Computed values

Calculations on IrRu [Pmma] with r²SCAN yield a unit cell volume of 55.67 Å³ and a number of atoms in the cell of 4.
Calculations on CuBiHfS4 (copper bismuth hafnium sulfide) [Imma] with PBEsol yield a volume of the conventional unit cell (Z = 4) of 599.9 Å³.
With PBE, we obtain for NaBaP3O9 [P212121] a conventional cell volume (Z = 4) of 829.9 Å³.
With PBE0, we obtain for Mg5B6O14 [P-1] a unit cell volume of 242.8 Å³ and a number of formula units Z of 1.
With PBE, we obtain for Cu2AlGaS4 (copper aluminum gallium sulfide) [I-4] a unit cell volume of 303.7 Å³ and a number of atoms in the cell of 16.
With HSE06, we obtain for intermetallic TaWPd2 [P4mm] a volume of the unit cell of 63.14 Å³, a number of atoms in the cell of 4 and a volume per atom of 15.79 Å³.
Calculations on BaNdReN4 [P21/m] with r²SCAN yield a conventional cell volume (14 atoms) of 257.7 Å³ and a volume per atom of 18.41 Å³.
With PBE, we obtain for ZrWC (zirconium tungsten carbide) [P3m1] a unit-cell volume of 43.51 Å³, a number of atoms in the cell of 3 and a volume per atom of 14.50 Å³.
With MACE-MPA-0 (machine-learned potential), we obtain for Zr3Pt2NiGe3 (zirconium platinum nickel germanide) [Imm2] a conventional cell volume (Z = 2) of 341.3 Å³.
With r²SCAN, we obtain for intermetallic Y3Cu4 [Cmcm] a volume of the unit cell (28 atoms) of 555.0 Å³ and a volume per atom of 19.82 Å³.
With WC, we obtain for TiVMoSi6 (titanium vanadium molybdenum silicide) [P2] a unit cell volume (9 atoms) of 119.5 Å³.
With r2SCAN+rVV10, we obtain for LaScO3 (lanthanum scandium oxide) [P21/m] a volume of the unit cell of 156.9 Å³ and a number of formula units Z of 2.
With PBEsol, we obtain for SrTi2HfO6 (strontium titanium hafnium oxide) [P4/mmm] a unit-cell volume (10 atoms) of 113.4 Å³.
Calculations on TiAlN2 (titanium aluminum nitride) [P4/mmm] with MACE-MPA-0 (machine-learned potential) yield a unit-cell volume of 36.63 Å³ and a number of atoms in the cell of 4.
With MACE-MPA-0 (machine-learned potential), we obtain for intermetallic SrPdNiZn [R3m] a volume of the conventional unit cell (hexagonal axes, Z = 3) of 260.4 Å³.
With HSE06, we obtain for In2Al2PSb3 [Cm] a unit cell volume (16 atoms) of 473.7 Å³.
Calculations on ordered CSi0.5Ge2.5 [Pm] with BEEF-vdW yield a unit cell volume of 138.6 Å³ and a number of atoms in the cell of 8.
Calculations on Ba3Lu2S6 [I4/mmm] with LAK yield a unit cell volume (Z = 2) of 663.1 Å³.
With PBEsol, we obtain for Ge a unit cell volume (8 atoms) of 182.4 Å³.
With r²SCAN, we obtain for Mg3O2 (magnesium oxide) [Immm] a unit cell volume (10 atoms) of 116.5 Å³ and a volume per atom of 11.65 Å³.
With MACE-MPA-0+D3(BJ) (machine-learned potential), we obtain for H4Hg2N2BrCl [Pmm2] a unit-cell volume of 163.3 Å³ and a number of formula units Z of 1.
With r²SCAN, we obtain for intermetallic W2TaMo [Ama2] a unit cell volume of 266.8 Å³ and a number of atoms in the cell of 16.
With PBEsol, we obtain for B20 RuSi a unit cell volume (Z = 4) of 103.6 Å³ and a volume per atom of 12.95 Å³.
With r2SCAN+rVV10, we obtain for (NH4)3Zr2(SO4)F9·2H2O [C2/m] a unit cell volume (Z = 4) of 1288 Å³ and a volume per atom of 8.700 Å³.